DFT results

Task: estimate the r²SCAN with HSE06's shift result for Si18.6La14.3Ti2.9O64.3 glass (remark: a learned potential made the glass).
Answer: calculated Tauc gap 4.81 eV and n (λ = 633 nm) 1.810

Task: estimate the r²SCAN with HSE06's shift result for silicon-tellurium-selenium glass (31 at.% Si, 5 at.% Te and 64 at.% Se) (remark: a learned potential made the glass; this method failed a lab check: Tauc gap, between like materials).
Answer: calculated Tauc gap 2.361 eV